DFT results

tetragonal ZrPt5P (P4/mmm, #123) was studied in r2SCAN, where its formation energy from the elements equals -0.8 eV atom⁻¹.
orthorhombic FeNi3Rh (Cmcm, #63) was studied in r2SCAN, where its formation energy from the elements equals 0.0 eV atom⁻¹.
Within LDA, Sn2Si5C4Ge3 (R3m) (remark: doubtful: it includes the strain energy of another functional's geometry) is found to have a formation energy from the elements of 0.4 eV atom⁻¹.
KBiTiReO6 (R3m) was studied in HSE06, where its formation energy from the elements equals -1.9 eV atom⁻¹.
tetragonal Na2HfCl4Br2 (I4/m, #87) was studied in AM05 (remark: doubtful: it includes the strain energy of another functional's geometry), where its formation energy from the elements equals -1.7 eV atom⁻¹.
rhombohedral KClF6 (R-3, #148) was studied in WC (remark: doubtful: it includes the strain energy of another functional's geometry), where its formation energy from the elements equals -1.2 eV atom⁻¹.
Within HSEsol, cubic AlSb (F-43m, #216) is found to have a formation energy from the elements of -0.3 eV atom⁻¹. In the lab, it shows a formation enthalpy of -50.4 kJ/mol (zincblende, 298.15 K).
monoclinic CaPb5Br12 (C2/m, #12) was studied in r²SCAN+rVV10, where its formation energy from the elements equals -1.2 eV atom⁻¹.
Within r²SCAN+rVV10, monoclinic ordered W0.25Mo0.75P1.5As0.5 (Cm, #8) (remark: doubtful: it includes the strain energy of another functional's geometry) is found to have a formation energy from the elements of -0.5 eV atom⁻¹.
Within PBEsol, orthorhombic TiAgZnAl (Pmmm, #47) is found to have a formation energy from the elements of -0.2 eV atom⁻¹.
Within r²SCANh, orthorhombic YMoO3 (Pnma, #62) is found to have a formation energy from the elements of -2.9 eV atom⁻¹.
Within r2SCAN, rhombohedral MgGa2As2 (R-3m, #166) is found to have a formation energy from the elements of -0.4 eV atom⁻¹.